Simulation summary

Crystal & Space group & Theory & Remark & Result \\
\hline
Ba$_3$In$_2$O$_5$Te & P4/mmm, no. 123 & r2SCAN + spin-orbit coupling & The undoped crystal's own electrons and holes change the coefficient by 10 μV/K or more up to 10¹⁹ per cm³ at 300 K, up to 10²⁰ at 600 K and up to 10²⁰ at 900 K, and the second set's often at heavier doping and lower temperature too. Those values, of which some even have their sign reversed, hang on the gap, and on giving electrons and holes the same relaxation time. r2SCAN usually makes a gap too narrow. HSE06 gives these bands a gap of 0.42 eV & relaxation-time-normalized electrical conductivity of the undoped crystal parallel to the a axis at 300 K 0.69 ×10¹⁸ per Ω m s; relaxation-time-normalized electrical conductivity of the undoped crystal parallel to the a axis at 600 K 2.1 ×10¹⁸ per Ω m s; relaxation-time-normalized electrical conductivity of the undoped crystal parallel to the a axis at 900 K 4.2 ×10¹⁸ per Ω m s; undoped conductivity σ along lattice vector c divided by scattering time τ at 300 K 0.55 ×10¹⁸ per Ω m s; undoped conductivity σ along lattice vector c divided by scattering time τ at 600 K 1.8 ×10¹⁸ per Ω m s; undoped conductivity σ along lattice vector c divided by scattering time τ at 900 K 3.6 ×10¹⁸ per Ω m s \\
pyrite-type silicon diphosphide & - & HSE06 + spin-orbit coupling & - & 300 K conductivity-to-relaxation-time ratio (undoped) 98 ×10¹⁸ per Ω m s; 600 K conductivity-to-relaxation-time ratio (undoped) 100 ×10¹⁸ per Ω m s; 900 K conductivity-to-relaxation-time ratio (undoped) 110 ×10¹⁸ per Ω m s \\
CaAl2Te4 & P4/nbm & HSE06 + spin-orbit coupling & - & 900 K conductivity-to-relaxation-time ratio (undoped) 7.6e-05 ×10¹⁸ per Ω m s \\
silver fluoride & P6$_3$/mmc, no. 194 & r2SCAN + spin-orbit coupling & The undoped crystal's own electrons and holes change the coefficient by 10 μV/K or more up to 10¹⁹ per cm³ at 300 K, up to 10²⁰ at 600 K and up to 10²¹ at 900 K, and the second set's often at heavier doping and lower temperature too. Those values, of which some even have their sign reversed, hang on the gap, and on giving electrons and holes the same relaxation time. r2SCAN usually makes a gap too narrow. HSE06 gives these bands a gap of 1.43 eV & 300 K conductivity-to-relaxation-time ratio (undoped) 0.22 ×10¹⁸ per Ω m s; 600 K conductivity-to-relaxation-time ratio (undoped) 2.3 ×10¹⁸ per Ω m s; 900 K conductivity-to-relaxation-time ratio (undoped) 6.0 ×10¹⁸ per Ω m s \\
6R-calcium disilicide & - & r2SCAN + spin-orbit coupling & The undoped crystal's own electrons and holes change the coefficient by 10 μV/K or more up to 10²¹ per cm³ at 300 K, up to 10²¹ at 600 K and up to 10²¹ at 900 K, and the second set's often at heavier doping and lower temperature too. Those values, of which some even have their sign reversed, hang on the overlap, and on giving electrons and holes the same relaxation time. r2SCAN can close a real gap. HSE06 gives these bands no gap & 300 K conductivity-to-relaxation-time ratio (undoped) 140 ×10¹⁸ per Ω m s; 600 K conductivity-to-relaxation-time ratio (undoped) 140 ×10¹⁸ per Ω m s; 900 K conductivity-to-relaxation-time ratio (undoped) 140 ×10¹⁸ per Ω m s \\
SrIn2P2 & P63/mmc & HSE06 + spin-orbit coupling & - & relaxation-time-normalized electrical conductivity of the undoped crystal parallel to the a axis at 600 K 6.8e-05 ×10¹⁸ per Ω m s; relaxation-time-normalized electrical conductivity of the undoped crystal parallel to the a axis at 900 K 0.0045 ×10¹⁸ per Ω m s; undoped conductivity σ along lattice vector c divided by scattering time τ at 600 K 0.00015 ×10¹⁸ per Ω m s; undoped conductivity σ along lattice vector c divided by scattering time τ at 900 K 0.0090 ×10¹⁸ per Ω m s \\
SmAgPb & P6$_3$mc, no. 186 & r2SCAN + spin-orbit coupling & The undoped crystal's own electrons and holes change the coefficient by 10 μV/K or more up to 10²⁰ per cm³ at 300 K, up to 10²⁰ at 600 K and up to 10²¹ at 900 K, and the second set's often at heavier doping and lower temperature too. Those values, of which some even have their sign reversed, hang on the overlap, and on giving electrons and holes the same relaxation time. r2SCAN can close a real gap. In the DFT code and without spin-orbit coupling, HSE06 gives these bands no gap & 300 K conductivity-to-relaxation-time ratio (undoped) 50 ×10¹⁸ per Ω m s; 600 K conductivity-to-relaxation-time ratio (undoped) 50 ×10¹⁸ per Ω m s; 900 K conductivity-to-relaxation-time ratio (undoped) 52 ×10¹⁸ per Ω m s \\
CuSnIrS$_4$ & Imma, no. 74 & r2SCAN + spin-orbit coupling & The undoped crystal's own electrons and holes change the coefficient by 10 μV/K or more up to 10¹⁹ per cm³ at 900 K, and the second set's often at heavier doping and lower temperature too. Those values hang on the gap, and on giving electrons and holes the same relaxation time. r2SCAN usually makes a gap too narrow. HSE06 gives these bands a gap of 1.54 eV & relaxation-time-normalized electrical conductivity of the undoped crystal parallel to the a axis at 600 K 0.00059 ×10¹⁸ per Ω m s; relaxation-time-normalized electrical conductivity of the undoped crystal parallel to the a axis at 900 K 0.025 ×10¹⁸ per Ω m s; intrinsic σ/τ along b at 600 K 0.00097 ×10¹⁸ per Ω m s; intrinsic σ/τ along b at 900 K 0.035 ×10¹⁸ per Ω m s; undoped conductivity σ along lattice vector c divided by scattering time τ at 600 K 0.00061 ×10¹⁸ per Ω m s; undoped conductivity σ along lattice vector c divided by scattering time τ at 900 K 0.025 ×10¹⁸ per Ω m s \\
marcasite-type ruthenium diphosphide & - & r2SCAN + spin-orbit coupling & The undoped crystal's own electrons and holes change the coefficient by 10 μV/K or more up to 10¹⁸ per cm³ at 600 K and up to 10¹⁹ at 900 K, and the second set's often at heavier doping and lower temperature too. Those values hang on the gap, and on giving electrons and holes the same relaxation time. r2SCAN usually makes a gap too narrow. HSE06 gives these bands a gap of 1.05 eV & undoped conductivity σ along lattice vector c divided by scattering time τ at 300 K 2e-05 ×10¹⁸ per Ω m s; undoped conductivity σ along lattice vector c divided by scattering time τ at 600 K 0.024 ×10¹⁸ per Ω m s; undoped conductivity σ along lattice vector c divided by scattering time τ at 900 K 0.34 ×10¹⁸ per Ω m s \\
In2SnTe & I-42d & HSE06 + spin-orbit coupling & - & relaxation-time-normalized electrical conductivity of the undoped crystal parallel to the a axis at 300 K 0.028 ×10¹⁸ per Ω m s; relaxation-time-normalized electrical conductivity of the undoped crystal parallel to the a axis at 600 K 0.35 ×10¹⁸ per Ω m s; relaxation-time-normalized electrical conductivity of the undoped crystal parallel to the a axis at 900 K 0.98 ×10¹⁸ per Ω m s; undoped conductivity σ along lattice vector c divided by scattering time τ at 300 K 0.029 ×10¹⁸ per Ω m s; undoped conductivity σ along lattice vector c divided by scattering time τ at 600 K 0.37 ×10¹⁸ per Ω m s; undoped conductivity σ along lattice vector c divided by scattering time τ at 900 K 1.0 ×10¹⁸ per Ω m s \\
orthorhombic BaNi$_2$P$_4$ & - & r2SCAN + spin-orbit coupling & The undoped crystal's own electrons and holes change the coefficient by 10 μV/K or more up to 10²¹ per cm³ at 300 K, up to 10²¹ at 600 K and up to 10²¹ at 900 K, and the second set's often at heavier doping and lower temperature too. Those values hang on the overlap, and on giving electrons and holes the same relaxation time. r2SCAN can close a real gap. HSE06 gives these bands no gap & relaxation-time-normalized electrical conductivity of the undoped crystal parallel to the a axis at 300 K 200 ×10¹⁸ per Ω m s; relaxation-time-normalized electrical conductivity of the undoped crystal parallel to the a axis at 600 K 200 ×10¹⁸ per Ω m s; relaxation-time-normalized electrical conductivity of the undoped crystal parallel to the a axis at 900 K 200 ×10¹⁸ per Ω m s; intrinsic σ/τ along b at 300 K 350 ×10¹⁸ per Ω m s; intrinsic σ/τ along b at 600 K 340 ×10¹⁸ per Ω m s; intrinsic σ/τ along b at 900 K 340 ×10¹⁸ per Ω m s \\
silver phosphate & Pmn2$_1$, no. 31 & r2SCAN + spin-orbit coupling & The undoped crystal's own electrons and holes change the coefficient by 10 μV/K or more up to 10¹⁹ per cm³ at 600 K and up to 10²⁰ at 900 K, and the second set's often at heavier doping and lower temperature too. Those values, of which some even have their sign reversed, hang on the gap, and on giving electrons and holes the same relaxation time. r2SCAN usually makes a gap too narrow. HSE06 gives these bands a gap of 1.85 eV & 600 K conductivity-to-relaxation-time ratio (undoped) 0.021 ×10¹⁸ per Ω m s; 900 K conductivity-to-relaxation-time ratio (undoped) 0.30 ×10¹⁸ per Ω m s \\
BiRuTe & P2$_1$/c, no. 14 & r2SCAN + spin-orbit coupling & The undoped crystal's own electrons and holes change the coefficient by 10 μV/K or more up to 10¹⁹ per cm³ at 600 K and up to 10²⁰ at 900 K, and the second set's often at heavier doping and lower temperature too. Those values, of which some even have their sign reversed, hang on the gap, and on giving electrons and holes the same relaxation time. r2SCAN usually makes a gap too narrow. HSE06 gives these bands a gap of 0.76 eV & largest principal value of the undoped σ/τ tensor at 300 K 0.0012 ×10¹⁸ per Ω m s; largest principal value of the undoped σ/τ tensor at 600 K 0.16 ×10¹⁸ per Ω m s; largest principal value of the undoped σ/τ tensor at 900 K 1.2 ×10¹⁸ per Ω m s; second-largest principal value of intrinsic σ/τ at 300 K 0.0010 ×10¹⁸ per Ω m s; second-largest principal value of intrinsic σ/τ at 600 K 0.16 ×10¹⁸ per Ω m s; second-largest principal value of intrinsic σ/τ at 900 K 1.1 ×10¹⁸ per Ω m s \\
Y$_2$ScIn$_3$Te$_6$ & C2/m, no. 12 & r2SCAN + spin-orbit coupling & The undoped crystal's own electrons and holes change the coefficient by 10 μV/K or more up to 10¹⁹ per cm³ at 300 K, up to 10¹⁹ at 600 K and up to 10²⁰ at 900 K, and the second set's often at heavier doping and lower temperature too. Those values, of which some even have their sign reversed, hang on the overlap, and on giving electrons and holes the same relaxation time. r2SCAN can close a real gap. HSE06 gives these bands no gap & largest principal value of the undoped σ/τ tensor at 300 K 7.5 ×10¹⁸ per Ω m s; largest principal value of the undoped σ/τ tensor at 600 K 11 ×10¹⁸ per Ω m s; largest principal value of the undoped σ/τ tensor at 900 K 14 ×10¹⁸ per Ω m s; second-largest principal value of intrinsic σ/τ at 300 K 7.2 ×10¹⁸ per Ω m s; second-largest principal value of intrinsic σ/τ at 600 K 9.8 ×10¹⁸ per Ω m s; second-largest principal value of intrinsic σ/τ at 900 K 13 ×10¹⁸ per Ω m s \\
cubic barium stannate & Pm-3m, no. 221 & r2SCAN + spin-orbit coupling & - & 900 K conductivity-to-relaxation-time ratio (undoped) 0.00091 ×10¹⁸ per Ω m s \\
LaGaOSe2 & Pca21 & r2SCAN + spin-orbit coupling & - & 900 K conductivity-to-relaxation-time ratio (undoped) 2.2e-05 ×10¹⁸ per Ω m s \\